Calculated properties

* C9H13Cl3N2O in No. 2: r2SCAN+rVV10 V_zz(O) 11.6 ×10²¹ V/m², quadrupole asymmetry parameter for oxygen 0.83, magnitude of C_Q(O) 7.19 MHz, highest-frequency O NQR line 1.96 MHz
* Y12Co6Si in No. 204: DFT-r2SCAN V_zz(Si) 0.00 ×10²¹ V/m²
* Rb2Yb2SbP in No. 99: r2SCAN+rVV10 V_zz(Sb) 7.81 ×10²¹ V/m², quadrupole asymmetry parameter for antimony 0.00, magnitude of C_Q(Sb) 103 MHz, highest-frequency Sb NQR line 30.8 MHz, V_zz(P) 1.58 ×10²¹ V/m², quadrupole asymmetry parameter for phosphorus 0.00
* MgTaIr2 in Pmmm: DFT-r2SCAN V_zz(Mg) 0.30 ×10²¹ V/m², quadrupole asymmetry parameter for magnesium 0.85, magnitude of C_Q(Mg) 1.44 MHz, highest-frequency Mg NQR line 0.389 MHz, V_zz(Ta) 3.07 ×10²¹ V/m²
* Pt4CuZnAl2 in R-3m: DFT-r2SCAN V_zz(Cu) -0.09 ×10²¹ V/m², quadrupole asymmetry parameter for copper 0.00, magnitude of C_Q(Cu) 0.472 MHz, highest-frequency Cu NQR line 0.236 MHz, V_zz(Zn) -0.04 ×10²¹ V/m², V_zz(Al) 0.12 ×10²¹ V/m²
* Ba3SrI8 in No. 139: r2SCAN+rVV10 V_zz(Sr) 0.00 ×10²¹ V/m², V_zz(I) 2.71 ×10²¹ V/m², quadrupole asymmetry parameter for iodine 0.12, magnitude of C_Q(I) 45.1 MHz, highest-frequency I NQR line 13.5 MHz
* Fe2(HPO3)F2 in No. 62: r2SCAN+U V_zz(Fe) 20.0 ×10²¹ V/m², quadrupole asymmetry parameter for iron 0.28, V_zz(H) 1.76 ×10²¹ V/m², quadrupole asymmetry parameter for hydrogen 0.01, magnitude of C_Q(H) 0.122 MHz, highest-frequency H NQR line 0.092 MHz
* C4H5BK2O7 in No. 19: r2SCAN+rVV10 V_zz(B) 2.54 ×10²¹ V/m², quadrupole asymmetry parameter for boron 0.01, magnitude of C_Q(B) 2.49 MHz, highest-frequency B NQR line 1.25 MHz
* VCr3Al2C2 in No. 156: DFT-r2SCAN V_zz(V) 1.86 ×10²¹ V/m², quadrupole asymmetry parameter for vanadium 0.33, magnitude of C_Q(V) 2.33 MHz, highest-frequency V NQR line 0.495 MHz
* Li2RhH4 in No. 139: DFT-r2SCAN V_zz(Li) 0.03 ×10²¹ V/m², V_zz(Rh) -5.47 ×10²¹ V/m², quadrupole asymmetry parameter for rhodium 0.00
* Sc3RuGa3Ge2 in No. 189: DFT-r2SCAN V_zz(Sc) -1.57 ×10²¹ V/m², quadrupole asymmetry parameter for scandium 1, magnitude of C_Q(Sc) 8.35 MHz, highest-frequency Sc NQR line 1.60 MHz, V_zz(Ru) 2.79 ×10²¹ V/m², quadrupole asymmetry parameter for ruthenium 0.00
* Ba8PdP2 in No. 12: DFT-r2SCAN V_zz(P) 2.06 ×10²¹ V/m², quadrupole asymmetry parameter for phosphorus 0.10
* RbMgBrCl2 in No. 123: r2SCAN+rVV10 V_zz(Cl) 8.72 ×10²¹ V/m², quadrupole asymmetry parameter for chlorine 0.11, magnitude of C_Q(Cl) 17.2 MHz, highest-frequency Cl NQR line 8.63 MHz
* ScPd7Sb2 in No. 139: DFT-r2SCAN V_zz(Sc) -0.19 ×10²¹ V/m², quadrupole asymmetry parameter for scandium 0.00, magnitude of C_Q(Sc) 1.03 MHz, highest-frequency Sc NQR line 0.221 MHz, V_zz(Sb) -7.41 ×10²¹ V/m², quadrupole asymmetry parameter for antimony 0.00
* Sr4Fe3InO12 in No. 229: r2SCAN+U V_zz(Sr) 2.11 ×10²¹ V/m², quadrupole asymmetry parameter for strontium 0.00, magnitude of C_Q(Sr) 15.6 MHz, highest-frequency Sr NQR line 2.60 MHz, V_zz(Fe) -5.47 ×10²¹ V/m², quadrupole asymmetry parameter for iron 0.00
* NbVF6 in No. 2: r2SCAN+U V_zz(Nb) 12.0 ×10²¹ V/m², quadrupole asymmetry parameter for niobium 0.59, magnitude of C_Q(Nb) 92.6 MHz, highest-frequency Nb NQR line 15.0 MHz, V_zz(V) -1.22 ×10²¹ V/m², quadrupole asymmetry parameter for vanadium 0.48
* TlCuZrSe3 in No. 63: DFT-r2SCAN V_zz(Tl) -3.55 ×10²¹ V/m², quadrupole asymmetry parameter for thallium 0.25, V_zz(Cu) 0.88 ×10²¹ V/m², quadrupole asymmetry parameter for copper 0.04, magnitude of C_Q(Cu) 4.70 MHz, highest-frequency Cu NQR line 2.35 MHz
* HfO(SO4) in No. 15: DFT-r2SCAN V_zz(S) -1.80 ×10²¹ V/m², quadrupole asymmetry parameter for sulfur 0.69, magnitude of C_Q(S) 3.02 MHz, highest-frequency S NQR line 1.62 MHz
* Sr3YFe2O8 in No. 8: r2SCAN+U V_zz(Y) -10.6 ×10²¹ V/m², quadrupole asymmetry parameter for yttrium 0.61
* NaCaNi in P-3m1: DFT-r2SCAN V_zz(Na) 0.17 ×10²¹ V/m², quadrupole asymmetry parameter for sodium 0.00, magnitude of C_Q(Na) 0.426 MHz, highest-frequency Na NQR line 0.213 MHz, V_zz(Ca) -0.33 ×10²¹ V/m², quadrupole asymmetry parameter for calcium 0.00
* La9Ru2Ir4 in No. 165: DFT-r2SCAN V_zz(Ru) -6.54 ×10²¹ V/m², quadrupole asymmetry parameter for ruthenium 0.00, magnitude of C_Q(Ru) 72.7 MHz, highest-frequency Ru NQR line 21.8 MHz
* Ca4NiCu in No. 15: DFT-r2SCAN V_zz(Ni) 1.72 ×10²¹ V/m², quadrupole asymmetry parameter for nickel 0.09, magnitude of C_Q(Ni) 6.72 MHz, highest-frequency Ni NQR line 3.36 MHz, V_zz(Cu) 1.74 ×10²¹ V/m², quadrupole asymmetry parameter for copper 0.10
* AgPdBr5 in No. 15: r2SCAN+rVV10 V_zz(Ag) 4.19 ×10²¹ V/m², quadrupole asymmetry parameter for silver 0.34
* RbTcF5 in No. 15: DFT-r2SCAN V_zz(Rb) -0.77 ×10²¹ V/m², quadrupole asymmetry parameter for rubidium 0.45, magnitude of C_Q(Rb) 2.49 MHz, highest-frequency Rb NQR line 1.29 MHz, V_zz(Tc) 18.6 ×10²¹ V/m², quadrupole asymmetry parameter for technetium 0.04
* Sm2Cu(SO4)2(TeO3)2 in No. 2: r2SCAN+U V_zz(Cu) -18.3 ×10²¹ V/m², quadrupole asymmetry parameter for copper 0.32, magnitude of C_Q(Cu) 97.5 MHz, highest-frequency Cu NQR line 49.6 MHz, V_zz(Te) -49.1 ×10²¹ V/m², quadrupole asymmetry parameter for tellurium 0.19
* yavapaiite-type BaHf(PO4)2: DFT-r2SCAN V_zz(Ba) -7.33 ×10²¹ V/m², quadrupole asymmetry parameter for barium 0.24, magnitude of C_Q(Ba) 41.8 MHz, highest-frequency Ba NQR line 21.1 MHz, V_zz(Hf) -15.6 ×10²¹ V/m², quadrupole asymmetry parameter for hafnium 0.39
* Cs2Mn(SeO4)2·6H2O Tutton's salt: r2SCAN+U V_zz(Cs) 3.32 ×10²¹ V/m², quadrupole asymmetry parameter for cesium 0.46, magnitude of C_Q(Cs) 0.275 MHz, highest-frequency Cs NQR line 0.058 MHz, V_zz(Mn) -2.40 ×10²¹ V/m², quadrupole asymmetry parameter for manganese 0.54
* Zn3NF3 in Pm-3m: DFT-r2SCAN V_zz(Zn) -8.46 ×10²¹ V/m², quadrupole asymmetry parameter for zinc 0.00, magnitude of C_Q(Zn) 25.0 MHz, highest-frequency Zn NQR line 7.49 MHz, V_zz(N) 0.00 ×10²¹ V/m², V_zz(F) -7.80 ×10²¹ V/m²
* RbLiCu2Cl4 in I222: r2SCAN+rVV10 V_zz(Cl) 9.34 ×10²¹ V/m², quadrupole asymmetry parameter for chlorine 0.20, magnitude of C_Q(Cl) 18.4 MHz, highest-frequency Cl NQR line 9.28 MHz
* Mo2SeS3 in No. 187: r2SCAN+rVV10 V_zz(Se) -9.65 ×10²¹ V/m², quadrupole asymmetry parameter for selenium 0.00
* La2NiRh3Si4 in No. 115: DFT-r2SCAN V_zz(La) 6.36 ×10²¹ V/m², quadrupole asymmetry parameter for lanthanum 0.22, magnitude of C_Q(La) 31.7 MHz, highest-frequency La NQR line 6.75 MHz, V_zz(Ni) -2.33 ×10²¹ V/m², quadrupole asymmetry parameter for nickel 0.00
* Pd8SnBi2 in No. 12: DFT-r2SCAN V_zz(Sn) -7.12 ×10²¹ V/m², quadrupole asymmetry parameter for tin 0.04, V_zz(Bi) -17.9 ×10²¹ V/m², quadrupole asymmetry parameter for bismuth 0.23, magnitude of C_Q(Bi) 182 MHz, highest-frequency Bi NQR line 30.2 MHz